A nanosheet of Mo4WS4Se6 was studied in HISS (remark: doubtful), where its ionization energy equals 6.22 eV.
The Mössbauer hyperfine parameters of 193Ir in AuIr2Y3 [P4/mmm] was studied in r2SCAN, where its isomer shift against Ir metal (Ir) equals 1.51 mm/s.
Na-ordered P2-Co2NaO4 [Pmmn] was studied in r2SCAN+U, where its bulk modulus equals 100 GPa.
P63/mmc CuScO2(11-20) on F-43m GaAs(100) was studied in r2SCAN+rVV10, where its work of separation equals 1.08 J/m², its shortest distance across equals 1.95 Å and its interface dipole equals -1.75 eV.
Within HSE06+SOC, CB electrons in barium digermanate (BaGe2O5) [Cmce] is found to have a Seebeck coefficient at 300 K (doping 1e+18 per cm³) of -350 μV/K, a Seebeck coefficient at 300 K (doping 1e+19 per cm³) of -165 μV/K and a Seebeck coefficient at 300 K (doping 1e+20 per cm³) of -50 μV/K.
Within EAM (force field), Al2AgTi [Fm-3m] (remark: without LO-TO splitting) is found to have a top optical phonon of 225 cm-1.
AgPdLaCa [Amm2] was studied in MACE-MPA-0 (machine-learned potential) (remark: without LO-TO splitting), where its top optical phonon equals 163 cm-1.
InCaLiN2 [P2_1/c] was studied in r2SCAN shifted to the HSE06 gap, where its refractive index at 589 nm (along b) equals 2.65, its refractive index at 589 nm (nearly perpendicular to the ab plane) equals 2.68 and its refractive index at 589 nm (at 8° from a) equals 2.87.
Within r2SCAN+rVV10 and r2SCAN, Cs2SiP2 [Ibam] is found to have a mean longitudinal polar phonon of 22 meV.
TiMnO4 [P2_1/c] (T/K = 300) was studied in r2SCAN+U, where its median free path (heat carriers) equals 32 nm, its median speed (heat carriers) equals 4.6 km/s and its median lifetime (heat carriers) equals 5.8 ps.
Within PBEsol, Ba4SeTe3 [Cmmm] (ε_biax = +1.6% in the (001) plane) is found to have a calculated band gap of 1.45 eV.
Within PBEsol, Ga5P3Sb2 [R3m] (+2% biaxial strain in the (11-20) plane) (remark: without LO-TO splitting) is found to have a top optical phonon of 340 cm-1.